Ca3PN(100)/BaSnO3(100) stack by r2SCAN+rVV10 → interfacial work of separation 2.33 J m⁻², shortest distance across the interface 2.00 Å, dipole-induced potential shift at the interface -0.98 eV
LuS(100)/Pr(0001) stack by r2SCAN+rVV10 → interfacial work of separation 1.49 J m⁻², shortest distance across the interface 2.85 Å, contact potential -0.966 eV
Zn(0001)/Ta-terminated TaB2(0001) by r2SCAN+rVV10 → interfacial work of separation 3.41 J m⁻², interfacial work of adhesion (bounded above by 2γ of the metal) 1.15 J m⁻², Young's contact angle 0 degrees, interfacial distance 2.04 Å
Pd5B2(11-1)/tetragonal BaTiO3(100) stack by r2SCAN+rVV10 (remark: this method failed a lab check: work of separation) → interfacial work of separation 1.20 J m⁻²
Al(111)/IrSi(011) by r2SCAN+rVV10 (remark: this method failed its lab check) → interfacial work of separation 2.61 J m⁻², interfacial work of adhesion (bounded above by 2γ of the metal) 2.06 J m⁻², Young's contact angle 0 degrees
R3m BaTiO3(11-20) on I-42d CuGaSe2(110) by r2SCAN+rVV10 → interfacial work of separation 1.07 J m⁻², shortest distance across the interface 1.89 Å, dipole-induced potential shift at the interface -1.48 eV
Fm-3m TbN(100) on F-43m NbFeSb(110) by r2SCAN+rVV10 → interfacial work of separation 1.72 J m⁻², shortest distance across the interface 2.06 Å, dipole-induced potential shift at the interface -1.21 eV
HoNiSb(100)/Rb2HgO2(001) stack by r2SCAN+rVV10 → interfacial work of separation 0.464 J m⁻², shortest distance across the interface 1.85 Å, dipole-induced potential shift at the interface 2.09 eV
Pt3Sn(111)/corundum-structured Al2O3(0001) by r2SCAN+rVV10 (remark: this method failed a lab check: a work of adhesion's change between two substrates) → interfacial work of separation 1.21 J m⁻², interfacial work of adhesion (bounded above by 2γ of the metal) 1.21 J m⁻², Young's contact angle 107 degrees
SiC(110) (F-43m)/cubic GaN(110) stack by r2SCAN+rVV10 → interfacial work of separation 5.52 J m⁻², shortest distance across the interface 1.79 Å, dipole-induced potential shift at the interface 0.935 eV
LaCd(110)/cubic BN(110) stack by r2SCAN+rVV10 (remark: this method failed a lab check: work of separation) → interfacial work of separation 1.27 J m⁻²
Pt(111) on BaO(001) (rock salt structure) by r2SCAN+rVV10 (remark: this method failed a lab check: a work of adhesion's change between two substrates) → interfacial work of separation 1.18 J m⁻², interfacial work of adhesion (bounded above by 2γ of the metal) 1.18 J m⁻², Young's contact angle 116 degrees